{"formula": "PbSbSe₂I", "sg": "C2/m, #12", "case": "under 3 GPa pressure", "xc": "DFT-PBEsol", "computed band gap [eV]": 0.61}
{"formula": "AuScS2", "sg": "R-3m", "xc": "DFT-HSE06", "computed band gap [eV]": 2.15}